Computed values

We ran PBEsol on HfMoN2 (P-6m2) and found that its incompressibility is 312 GPa.